DFT results

[r2SCAN+U+rVV10] O1-NiO2 in P-3m1: compression modulus = 85 GPa
[r2SCAN+rVV10] BaSr2S3 in P-3m1: me* = 0.44 m₀
[HSE06] CaCd3F8 in Pm-3m, #221: computed band gap = 5.77 eV
[r²SCAN] Ti4Ir2Pd3 in C2/m, #12: mean Ti Bader volume = 9.6 Å³, mean Ir Bader volume = 22.2 Å³, mean Pd Bader volume = 17.9 Å³